Simulation summary

As measured, unstrained FePt3 (Cu3Au type, Pm-3m) has an ordered moment of 3.3 μB (for Fe, atomically ordered, neutron diffraction). Within r²SCAN, L12 FePt3 [Pm-3m] (+1.6% biaxial strain in the (001) plane) (remark: not the ground state) is found to have a density of states within about 0.2 eV of the Fermi level of 0.572 states/eV per atom, a mean Fermi velocity of 4.913 10⁵ m/s, a spin polarisation near the Fermi level of -15.96 % and a largest spin moment on one atom of 3.666 μB.
Within r²SCAN, Au4 Ba2 Ga1 Sn3 [P$\bar{4}$m2, #115] is found to have a plasma frequency of 4.74 eV, a rms Fermi velocity of 7.07 ×10⁵ m/s, a resistivity times mean free path of 16.1 ×10⁻¹⁶ Ω m², a lowest plasma frequency of 3.67 eV, a highest plasma frequency of 5.19 eV and a resistivity times mean free path along best axis of 13.4 ×10⁻¹⁶ Ω m².
A (0001)-oriented surface of Hf1 N2 Zr1 [P6$_{3}$/mmc, #194] (terminated by a half layer of Zr, with N beneath) was studied in r²SCAN, where its work function equals 3.84 eV.
Within r2SCAN+rVV10, Cu(NO3)2·6H2O [P-1] is found to have an elastic constant (C45) of -1.9 GPa, an elastic constant (C46) of -1.1 GPa and an elastic constant (C56) of 0.0 GPa.